Task: estimate the r2SCAN+rVV10 result for monoclinic MoO2Br2 [No. 9] (remark: has imaginary modes).
Answer: softest phonon mode frequency (negative if unstable) -44 cm^-1 and ω_max 990 cm^-1

Q: What does r2SCAN give for orthorhombic potassium strontium vanadium oxide (KSrVO4) [No. 62] (remark: has imaginary modes)?
A: The softest phonon mode frequency (negative if unstable) is -66 cm^-1, the ω_max is 932 cm^-1 and the highest LO phonon frequency at Γ is 932 cm^-1.

Task: estimate the r2SCAN result for trigonal rubidium lutetium vanadium oxide (Rb3LuV2O8) [No. 164] (remark: has imaginary modes).
Answer: softest phonon mode frequency (negative if unstable) -28 cm^-1, ω_max 989 cm^-1 and highest LO phonon frequency at Γ 989 cm^-1

Q: What does r2SCAN+U give for rhombohedral Y3Mn2Sb3O14 [No. 166] (remark: has imaginary modes)?
A: The softest phonon mode frequency (negative if unstable) is -24 cm^-1 and the ω_max is 821 cm^-1.

Q: What does r2SCAN give for hexagonal Ba(BF4)(PF6) [No. 189] (remark: has imaginary modes)?
A: The softest phonon mode frequency (negative if unstable) is -40 cm^-1, the ω_max is 1150 cm^-1 and the highest LO phonon frequency at Γ is 1134 cm^-1.

Q: What does r2SCAN+U give for orthorhombic barium vanadium oxide (BaV2O5) [No. 59] (remark: has imaginary modes)?
A: The softest phonon mode frequency (negative if unstable) is -33 cm^-1, the ω_max is 995 cm^-1 and the highest LO phonon frequency at Γ is 994 cm^-1.

Q: What does r2SCAN+U give for rhombohedral LaFeO3 (remark: has imaginary modes)?
A: The softest phonon mode frequency (negative if unstable) is -22 cm^-1 and the ω_max is 685 cm^-1.

Q: What does r2SCAN give for triclinic Nd2Mn3Sb4S12 [No. 2] (remark: has imaginary modes)?
A: The softest phonon mode frequency (negative if unstable) is -26 cm^-1, the ω_max is 340 cm^-1 and the highest LO phonon frequency at Γ is 339 cm^-1.

Task: estimate the r2SCAN result for CaCu2F8 [I422] (remark: has imaginary modes).
Answer: softest phonon mode frequency (negative if unstable) -34 cm^-1, ω_max 711 cm^-1 and highest LO phonon frequency at Γ 710 cm^-1

Q: What does r2SCAN give for trigonal barium bismuth niobium oxide (BaBiNbO6) [No. 163] (remark: has imaginary modes)?
A: The softest phonon mode frequency (negative if unstable) is -28 cm^-1 and the ω_max is 694 cm^-1.

Q: What does r2SCAN give for LaGaO3 [I4/mcm] (remark: has imaginary modes)?
A: The softest phonon mode frequency (negative if unstable) is -94 cm^-1 and the ω_max is 731 cm^-1.

Q: What does r2SCAN give for monoclinic lanthanum yttrium chromium nitride (LaYCrN4) [No. 11] (remark: has imaginary modes)?
A: The softest phonon mode frequency (negative if unstable) is -60 cm^-1, the ω_max is 942 cm^-1 and the highest LO phonon frequency at Γ is 942 cm^-1.